First-principles data

## zinc-blende BAs, migration of the Zn interstitial, neutral charge state
RPA+ on HSE06's orbitals results
remark: In r2SCAN a form with the displaced host atom further from the guest, or the host further rearranged, lies up to 0.3 eV below the lowest compact form; this method missed its lab check
migration barrier (in all three dimensions): 0.75 eV